DFT results

C15 ZrZn2
functional: PBEsol
magnetic moment per formula unit: 0.80 μB